Simulation summary

Within r2SCAN+rVV10 with HSE06 band edges, P-42m AgIn5Se8(001) on F-43m ZnSe(110) is found to have a valence band offset of AgIn$_5$Se$_8$ with respect to ZnSe of 0.440 eV and a conduction band offset of AgIn$_5$Se$_8$ with respect to ZnSe of -0.721 eV. a CaO(100)/RbTmO$_2$(0001) stack was studied in r2SCAN+rVV10 with HSE06 band edges (remark: 4f levels left out), where its valence band offset of CaO with respect to RbTmO$_2$ equals -3.01 eV and its conduction band offset of CaO with respect to RbTmO$_2$ equals -2.82 eV. a MnF$_2$(100)/InSb(110) stack was studied in r2SCAN+rVV10 with HSE06 band edges, where its valence band offset of MnF$_2$ with respect to InSb equals -2.75 eV and its conduction band offset of MnF$_2$ with respect to InSb equals 1.98 eV. Within r2SCAN+rVV10 with HSE06 band edges, an InSb(100)/RuSi(100) stack, coincidence cell 2 is found to have a valence band offset of InSb with respect to RuSi of -0.0940 eV and a conduction band offset of InSb with respect to RuSi of -0.702 eV. Within r2SCAN+rVV10 with HSE06 band edges, the rhombohedral RbLaS2(0001)/rhombohedral SbI3(0001) heterointerface is found to have a valence band offset of RbLaS$_2$ with respect to SbI$_3$ of 1.88 eV and a conduction band offset of RbLaS$_2$ with respect to SbI$_3$ of 3.11 eV. Within r2SCAN+rVV10 with HSE06 band edges, a LaOF(100)/Ba$_3$As$_{14}$(010) stack is found to have a valence band offset of LaOF with respect to Ba$_3$As$_{14}$ of -2.14 eV and a conduction band offset of LaOF with respect to Ba$_3$As$_{14}$ of 2.50 eV. Within r2SCAN+rVV10 with HSE06 band edges, a Ge$_3$N$_4$(10$\bar{1}$0)/InN(11$\bar{2}$0) stack is found to have a valence band offset of Ge$_3$N$_4$ with respect to InN of -0.485 eV and a conduction band offset of Ge$_3$N$_4$ with respect to InN of 2.65 eV. a ScF$_3$(100)/orthorhombic CsPbBr$_3$(010) stack was studied in r2SCAN+rVV10 with HSE06 band edges, where its valence band offset of ScF$_3$ with respect to CsPbBr$_3$ equals -4.54 eV and its conduction band offset of ScF$_3$ with respect to CsPbBr$_3$ equals 2.59 eV.